First-principles data

Compound, Space group, Method, Remark, Result
TiSiO4, P2/c, rigid-ion Morse (force field), doubtful: it relaxed to a cell whose proportions differ from the given one's by over 8%, volume of the unit cell (12 atoms) 123.0 Å³
Cd2SeTe, Cm, bond-order (force field), -, volume of the unit cell (16 atoms) 489.9 Å³; volume per atom 30.62 Å³
YB4, P4/mbm, vdW-DF3-opt2, -, volume of the unit cell (20 atoms) 200.6 Å³; volume per atom 10.03 Å³
CrTlCs2Cl6, Fm-3m, GGA-PBE, -, volume of the unit cell (40 atoms) 1295 Å³
Ge5C, P3m1, r²SCAN, -, volume of the unit cell 115.2 Å³; number of atoms in the cell 6
PdTiHf, P4/nmm, MACE-MPA-0 (machine-learned potential), -, volume of the unit cell (Z = 2) 107.0 Å³
MnBiSr3F5, P4/nmm, r²SCAN, -, volume of the unit cell (Z = 2) 377.6 Å³
TaCu3Se4, P-43m, GGA-PBE, -, volume of the unit cell 189.4 Å³; number of formula units Z 1; volume per atom 23.67 Å³
Cd2SnSiAs4, I-42m, HSE12s, -, volume of the unit cell 416.3 Å³; number of atoms in the cell 16
Si2GeC, P63mc, GGA-PBE, -, volume of the unit cell 124.8 Å³; number of atoms in the cell 8; volume per atom 15.60 Å³
Al4Pd5Ta, P4/mmm, r²SCAN, -, volume of the unit cell (Z = 1) 145.5 Å³
HfO2, C2/m, AM05, -, volume of the unit cell 258.8 Å³; number of atoms in the cell 18
eta-Ni3Ti, P63/mmc, GGA-PBEsol, -, volume of the unit cell (Z = 4) 180.2 Å³
Ni3Hf2, Cmce, r²SCAN, -, volume of the unit cell (Z = 4) 296.3 Å³
VCoKS3, P21/m, r²SCAN, -, volume of the unit cell 239.0 Å³; number of atoms in the cell 12
V2Pt3Se8, Pbam, r²SCAN, -, volume of the unit cell (26 atoms) 572.3 Å³
Ga2Sb4N3P3, P3m1, r²SCAN+SOC, -, volume of the unit cell (Z = 1) 249.1 Å³
Ta2WNb3, Amm2, GGA-PBEsol, -, volume of the unit cell 206.4 Å³; number of atoms in the cell 12; volume per atom 17.20 Å³
BTe, P-3m1, PET-MAD-S 1.6+D3(BJ) (machine-learned potential), -, volume of the unit cell 81.69 Å³; number of atoms in the cell 4
SnAl2SrO6, I-42m, PET-MAD-S 1.6 (machine-learned potential), -, volume of the unit cell 206.2 Å³; number of atoms in the cell 20
WNb3Se8, Cm, r²SCAN+rVV10, -, volume of the unit cell 524.4 Å³; number of formula units Z 2
α-PbO, -, rev-vdW-DF2, -, volume of the unit cell (4 atoms) 81.95 Å³
Al2Cu5Te7, C2, r²SCAN+rVV10, -, volume of the unit cell (28 atoms) 726.9 Å³
zincblende MgS, -, vdW-DF3-opt2, -, volume of the unit cell (8 atoms) 181.7 Å³